DFT results

We ran r²SCAN on Co3CuNi4 in Cm (remark: another spin order may be lower) and found that its magnetic moment per formula unit is 8.46 μB.